1. MnO$_2$Zn [Pna2$_1$]: DFT (r2SCAN) theoretical density 5.10 g cm⁻³, decomposition energy ΔE$_d$ (compound minus competing phases) 17 meV per atom, E$_{coh}$ per atom 4.35 eV per atom
2. amorphous La56Al33Zr11 oxide: r2SCAN+rVV10 (remark: a learned potential made the glass) mass per unit volume 5.32 g cm⁻³